Simulation summary

DFT (r2SCAN) run on monoclinic Sr2ZnReO6 in #14 finished: magnetic moment = 1.0 μB per formula unit
DFT (r2SCAN) run on cubic Ag4Ru6O19 in #197 finished: magnetic moment = 1.32 μB per formula unit
rev-vdW-DF2 run on orthorhombic Ba4InO in #63 (remark: the magnetic order is undecided) finished: magnetic moment = 1.03 μB per formula unit
DFT (r2SCAN) run on tetragonal LiY3Ga2 in #123 finished: magnetic moment = 0.00 μB per formula unit
r2SCAN+rVV10 run on monoclinic CsNaPaS3 in #11 finished: magnetic moment = 1.00 μB per formula unit
DFT (r2SCAN) run on tetragonal copper(II) tantalate (CuTa2O6) in #136 finished: magnetic moment = 1.00 μB per formula unit
DFT (r2SCAN) run on clinopyroxene MgFeSi2O6 in #15 (remark: the magnetic order is undecided) finished: magnetic moment = 4.0 μB per formula unit
EV93 run on tetragonal Na2Fe2OS2 in #139 (remark: other calculations of this phase find no net moment) finished: magnetic moment = 7.99 μB per formula unit
hybrid DFT (HSE06) run on tetragonal Zn2Co2N in #123 (remark: other calculations of this phase find no net moment) finished: magnetic moment = 2.02 μB per formula unit
r2SCAN+U run on CrSnF6 in I4/mmm finished: magnetic moment = 4.0 μB per formula unit
vdW-DF-cx run on trigonal ZrTiCl in #164 finished: magnetic moment = 0.00 μB per formula unit
DFT (r2SCAN) run on trigonal TlTiSbO6 in #149 finished: magnetic moment = 0.00 μB per formula unit
r2SCAN+rVV10 run on orthorhombic manganese metagermanate (MnGeO3) in #51 (remark: not the ground state) finished: magnetic moment = 4.97 μB per formula unit
DFT (r2SCAN) run on Na2YPuS4 in P2/m finished: magnetic moment = 5.00 μB per formula unit
hybrid DFT (HSE06) run on trigonal KNaMg2H6 in #162 finished: magnetic moment = 0.00 μB per formula unit
DFT (r2SCAN) run on HgSi2O4 in R-3m finished: magnetic moment = 0.00 μB per formula unit
r2SCAN+rVV10 run on Pr3Si6N11 in P4bm (remark: 4f moments left out) finished: magnetic moment = 0.00 μB per formula unit
DFT (r2SCAN) run on orthorhombic Ca6GaSi2 in #71 finished: magnetic moment = 1.55 μB per formula unit
r2SCAN+rVV10 run on monoclinic TlSc5Te8 in #12 finished: magnetic moment = 0.00 μB per formula unit
DFT (r2SCAN) run on NaOs2O5Cl2 in Amm2 finished: magnetic moment = 0.00 μB per formula unit
r2SCAN+rVV10 run on 2H β-gallium(II) selenide finished: magnetic moment = 0.00 μB per formula unit
DFT (r2SCAN) run on hexagonal ZrFe3Si2 in #191 finished: magnetic moment = 0.00 μB per formula unit
DFT (r2SCAN) run on Tb4GeSi3 in Pmm2 (remark: 4f moments left out) finished: magnetic moment = 0.00 μB per formula unit
DFT (r2SCAN) run on tetragonal Fe6GaIn in #123 (remark: another spin order may be lower) finished: magnetic moment = 15.01 μB per formula unit
r2SCAN+rVV10 run on tetragonal Ba3Lu2O6 in #139 finished: magnetic moment = 0.00 μB per formula unit
r2SCAN+rVV10 run on tetragonal Ba2Sr2Nb3O10 in #139 finished: magnetic moment = 0.00 μB per formula unit
DFT (r2SCAN) run on cubic MgS2 in #205 finished: magnetic moment = 0.00 μB per formula unit
DFT (r2SCAN) run on Ca4Nb2O9 in P-3c1 finished: magnetic moment = 0.00 μB per formula unit
HSEsol run on Ca2PdN2 in Cmc21 finished: magnetic moment = 0.00 μB per formula unit
r2SCAN+rVV10 run on tetragonal K2F3 in #139 finished: magnetic moment = 0.00 μB per formula unit
PBE0 run on Y3ScO6 in R-3 finished: magnetic moment = 0.00 μB per formula unit
r2SCAN+rVV10 run on monoclinic Zr2S5 in #12 finished: magnetic moment = 0.00 μB per formula unit